Within PBEsol+DMFT, Sc2CoSn (space group P4/mmm) is found to have an electronic specific heat coefficient Cel/T of 12.872 mJ/(mol K²).
trigonal V3SnS5Te3 (space group P3m1) was studied in PBEsol+DMFT, where its electronic specific heat coefficient Cel/T equals 60.19 mJ/(mol K²).
tetragonal CoPt2Sc (space group P4/mmm) was studied in PBEsol+DMFT, where its electronic specific heat coefficient Cel/T equals 40.72 mJ/(mol K²).
The (110) face of tetragonal Ti4NO (space group I4_1md) (12.3 Å film) was studied in PBEsol+DMFT, where its electronic specific heat coefficient Cel/T equals 29.070 mJ/(mol K²).
Within PBEsol+DMFT, the (001) surface of NiGe (space group P4/nmm) (14.4 Å film) is found to have an electronic specific heat coefficient Cel/T of 4.204 mJ/(mol K²).
Within PBEsol+DMFT, Ru2PO5 (space group I41/amd) (remark: doubtful: the k-mesh, or the interpolation on it, may be too coarse) is found to have an electronic specific heat coefficient Cel/T of 2.536 mJ/(mol K²).
tetragonal Ni2Pt2GeSi (space group P4mm) was studied in PBEsol+DMFT, where its electronic specific heat coefficient Cel/T equals 1.680 mJ/(mol K²).
W2VS3Se3 (space group Cm) (+1.5% biaxial strain in the (100) plane) was studied in PBEsol+DMFT, where its electronic specific heat coefficient Cel/T equals 12.591 mJ/(mol K²).
Within PBEsol+DMFT, cubic perovskite NbBaO3 (at 10 GPa) is found to have an electronic specific heat coefficient Cel/T of 3.965 mJ/(mol K²).
cubic SnNi2S4 (space group Fd-3m) was studied in PBEsol+DMFT, where its electronic specific heat coefficient Cel/T equals 29.267 mJ/(mol K²).
Within PBEsol+DMFT, trigonal Cr4ZrHf (space group P-3m1) is found to have an electronic specific heat coefficient Cel/T of 11.298 mJ/(mol K²).
tetragonal NiPdYBaO5 (space group P4mm) (on the lattice of BaYCuNiO5) was studied in PBEsol+DMFT, where its electronic specific heat coefficient Cel/T equals 15.534 mJ/(mol K²).
tetragonal Zn2RuY2 (space group I4/mmm) was studied in PBEsol+DMFT, where its electronic specific heat coefficient Cel/T equals 4.015 mJ/(mol K²).
Within PBEsol+DMFT, trigonal MoHf2C3 (space group P-3m1) is found to have an electronic specific heat coefficient Cel/T of 3.654 mJ/(mol K²).
tetragonal Co2TaMg (space group P4/mmm) (+1.6% biaxial strain in the (001) plane) was studied in PBEsol+DMFT, where its electronic specific heat coefficient Cel/T equals 16.152 mJ/(mol K²).
Within PBEsol+DMFT, orthorhombic NiSi2P3 (space group Imm2) (-3% uniaxial strain along [001]) is found to have an electronic specific heat coefficient Cel/T of 4.656 mJ/(mol K²).
Within PBEsol+DMFT, rhombohedral Ti4Cu2Co (space group R-3m) is found to have an electronic specific heat coefficient Cel/T of 18.669 mJ/(mol K²).
tetragonal TiScGe (space group P4/nmm) was studied in PBEsol+DMFT, where its electronic specific heat coefficient Cel/T equals 7.350 mJ/(mol K²).
Within PBEsol+DMFT, hexagonal Co7Pt (space group P-6m2) is found to have an electronic specific heat coefficient Cel/T of 121.92 mJ/(mol K²).
Ta2WRu (space group F-43m) was studied in PBEsol+DMFT, where its electronic specific heat coefficient Cel/T equals 8.248 mJ/(mol K²).
LiTiZnGa (space group Pmmm) was studied in PBEsol+DMFT, where its electronic specific heat coefficient Cel/T equals 5.932 mJ/(mol K²).
Within PBEsol+DMFT, orthorhombic NiHf3Ge2 (space group Pnma) is found to have an electronic specific heat coefficient Cel/T of 7.764 mJ/(mol K²).
Within PBEsol+DMFT, orthorhombic PtMn5 (space group Pmmm) is found to have an electronic specific heat coefficient Cel/T of 24.594 mJ/(mol K²).
Within PBEsol+DMFT, L10 PtCo (space group P4/mmm) is found to have an electronic specific heat coefficient Cel/T of 35.76 mJ/(mol K²).
monoclinic Ti2ZrY3N6 (space group C2/m) was studied in PBEsol+DMFT, where its electronic specific heat coefficient Cel/T equals 10.57 mJ/(mol K²).
monoclinic Cu2Pd7 (space group C2/m) was studied in PBEsol+DMFT, where its electronic specific heat coefficient Cel/T equals 31.734 mJ/(mol K²).
Within PBEsol+DMFT, the (001) face of tetragonal Ag3Pd4 (space group I4/mmm) (14.0 Å film) is found to have an electronic specific heat coefficient Cel/T of 8.470 mJ/(mol K²).
rhombohedral NiFe5Cr (space group R3m) was studied in PBEsol+DMFT, where its electronic specific heat coefficient Cel/T equals 59.885 mJ/(mol K²).
Within PBEsol+DMFT, tetragonal Co5MnP (space group P4/mmm) is found to have an electronic specific heat coefficient Cel/T of 50.778 mJ/(mol K²).
trigonal NiAl8MoTiTa (space group P3m1) was studied in PBEsol+DMFT, where its electronic specific heat coefficient Cel/T equals 10.03 mJ/(mol K²).
CaRuB (space group P4/nmm) was studied in PBEsol+DMFT, where its electronic specific heat coefficient Cel/T equals 4.905 mJ/(mol K²).
monoclinic AlCoFe2Sc2 (space group C2/m) (-2% biaxial strain in the (100) plane) was studied in PBEsol+DMFT, where its electronic specific heat coefficient Cel/T equals 58.746 mJ/(mol K²).